Computed values

At the r2SCAN level, RhPd3Si2 [Pmc21] shows a volume of the conventional unit cell (12 atoms) of 166.4 Å³.

According to vdW-DF3-opt2, LiW2N4H3 [P3m1] has a cell volume V of 85.60 Å³ and a number of atoms in the cell of 10.

At the PBEsol level, WNbSi3C5 [P3m1] shows a volume of the conventional unit cell of 115.3 Å³, a number of formula units Z of 1 and a volume per atom of 11.53 Å³.

At the r2SCAN level, TiMo4 [R-3m] shows a unit-cell volume (hexagonal axes, Z = 3) of 242.8 Å³ and a volume per atom of 16.19 Å³.

At the r²SCAN+rVV10 level, C6Te2F12 [P21/c] shows a volume of the unit cell (40 atoms) of 547.2 Å³.

According to PBEsol+U, RbLiTiF6 [P312] has a conventional cell volume (9 atoms) of 144.0 Å³.

At the revPBE level, Ta3VS10 [Pm] shows a unit cell volume of 335.1 Å³, a number of formula units Z of 1 and a volume per atom of 23.93 Å³.

According to rigid-ion Morse (force field), SnSi3O8 [C2/m] has a cell volume V of 220.1 Å³ and a number of formula units Z of 2.

At the rev-vdW-DF2 level, PtSnMoTe6 [P3m1] shows a cell volume V (Z = 1) of 245.4 Å³ and a volume per atom of 27.27 Å³.

At the PBEsol level, In4AsP3S8Se8 [C2] shows a unit cell volume of 1241 Å³ and a number of atoms in the cell of 48.

According to PBEsol, Sr2TiGeO6 [Fm-3m] has a unit cell volume of 454.4 Å³, a number of atoms in the cell of 40 and a volume per atom of 11.36 Å³.

According to PET-OMat-S (machine-learned potential), Ga5P2As3 [I-4m2] has a unit cell volume of 451.8 Å³, a number of atoms in the cell of 20 and a volume per atom of 22.59 Å³.

According to PBEsol, Pd5Au2Sb [I4/mmm] has a unit cell volume of 251.9 Å³ and a number of atoms in the cell of 16.

At the r2SCAN level, YPS [P4/nmm] shows a cell volume V (Z = 2) of 116.4 Å³ and a volume per atom of 19.40 Å³.

According to PBEsol, Nb5Cu [Cmmm] has a volume of the conventional unit cell of 199.0 Å³ and a number of atoms in the cell of 12.

According to r²SCAN+D4+SOC, BaSiF6 [Fm-3m] has a cell volume of 625.0 Å³ and a number of atoms in the cell of 32.

At the LDA level, Pd2HgCoO4 [C2/m] shows a cell volume (Z = 2) of 196.7 Å³.

At the HSE06 level, PdAu3N [Pm-3m] shows a unit cell volume (Z = 1) of 77.72 Å³.

At the r²SCAN+rVV10 level, Cs2LiPO4 [Cmc21] shows a cell volume V (Z = 4) of 550.4 Å³.

According to PET-OMat-S (machine-learned potential), rutile SnO2 [P42/mnm] has a cell volume V (Z = 2) of 75.76 Å³.

According to TM, Tl3VSe4 [I-43m] has a conventional cell volume of 455.4 Å³ and a number of formula units Z of 2.

At the r2SCAN level, Th3V4O16 [P21] shows a cell volume (46 atoms) of 621.0 Å³.

At the r2SCAN level, Gd5Ge3O [P63/mcm] shows a unit-cell volume (18 atoms) of 400.7 Å³.

At the r²SCANh level, Ba2Mo3O10 [C2/m] shows a volume of the conventional unit cell (Z = 4) of 805.8 Å³.

At the PBEsol level, FeCoNi2 [F-43m] shows a cell volume V of 171.0 Å³ and a number of formula units Z of 4.

At the PET-OMat-S (machine-learned potential) level, Hf3TiNb2N6 [P-3m1] shows a cell volume V of 133.8 Å³ and a number of formula units Z of 1.

At the PBEsol level, RuNbO4 [Cmmm] shows a volume of the conventional unit cell (12 atoms) of 132.5 Å³.

At the PBE level, MnNi [P4/mmm] shows a unit cell volume of 23.42 Å³ and a number of atoms in the cell of 2.

At the HSE06 level, CuScSi2O6 [C2/c] shows a volume of the unit cell of 454.8 Å³ and a number of formula units Z of 4.

According to PBEsol, Ga [Cmcm] has a cell volume V of 71.84 Å³, a number of atoms in the cell of 4 and a volume per atom of 17.96 Å³.

According to r2SCAN, Ga4Te5Se [P1] has a conventional cell volume (10 atoms) of 311.8 Å³ and a volume per atom of 31.18 Å³.

According to r2SCAN, Ba3Zn2Ga4 [Cmmm] has a cell volume of 517.5 Å³, a number of formula units Z of 2 and a volume per atom of 28.75 Å³.